First-principles data

Calculations on Lu<sub>3</sub>Zr (Pm-3m, #221) (on the lattice of Sc3Zr) with HSE06 yield a lowest zone-center optical phonon frequency (negative if imaginary) of 99.94 cm-1. With r²SCAN, we obtain for Hf<sub>8</sub>NiGe<sub>3</sub> (P422, #89) (+1.5% shear strain between [100] and [001]) an avg. NN distance r<sub>NN</sub> of 2.716 Å, a d<sub>min</sub>(Hf–first shell) of 2.751 Å and a first-shell Hf bond distance (max.) of 3.554 Å. Calculations on RbPbCrCl<sub>6</sub> (P312, #149) with r2SCAN+U+rVV10 yield a nearest-neighbour bond length d(Cr–Cl) of 2.37 Å, a nearest-neighbour bond length d(Pb–Cl) of 2.88 Å and a nearest-neighbour bond length d(Rb–Cl) of 3.23 Å. Calculations on CsGd(NH2)4 (Cc) with r²SCAN yield a m<sub>e</sub>* (21° from c*) of 0.50 m_e and an electron effective mass perpendicular to that direction of 0.48 m_e. With r²SCAN, we obtain for barium calcium tungstate (Ba<sub>2</sub>CaWO<sub>6</sub>) (I4/m, #87) a main Raman peak position of 829 cm-1, a percentage share of the strongest Raman line in the spectrum's area of 28, a scattering efficiency per unit path length and solid angle of the strongest Raman peak of 140 ×10⁻⁹ per cm per sr, a total Raman scattering efficiency of 510 ×10⁻⁹ per cm per sr and an average high-frequency dielectric constant ε<sub>∞</sub> of 4.17. Calculations on the cubic MgSe(100)/cubic Th<sub>3</sub>P<sub>4</sub>(100) interface with r2SCAN+rVV10 yield a work of separation of 0.95 J/m2, a shortest interfacial contact distance of 2.57 Å and an interfacial dipole of 0.28 eV. With r2SCAN+U, we obtain for MnPaNpO<sub>6</sub> (P2<sub>1</sub>/c, #14) a Np 6d PDOS per atom integrated over occupied states of 1.5, a normalized first moment of the occupied Np 6d projected density of states about the VBM of -3.99 eV, a Np 5f PDOS per atom integrated over occupied states of 3.5, a normalized first moment of the occupied Np 5f projected density of states about the VBM of -1.55 eV, an O 2p PDOS per atom integrated over occupied states of 4.7 and a normalized first moment of the occupied O 2p projected density of states about the VBM of -2.96 eV. With HSE06, we obtain for a chemically disordered alloy of AgGa<sub>x</sub>In<sub>1−x</sub>O<sub>2</sub> (x = 0.633) (R-3m, #166) a calculated band gap with SOC of 1.81 eV, a calculated minimum of E<sub>c</sub>(k) − E<sub>v</sub>(k) over the k-points evaluated of 2.99 eV and a calculated bandgap bowing coefficient b of 0.26 eV.